DFT results

[DFT-r2SCAN] ZrNbC (space group P-3m1), at 2.5 GPa: volume change = -1.444 %
[DFT-HSE06] Mg₂CuGaSe₄ (space group I-4), at 6 GPa: volume change = -8.434 %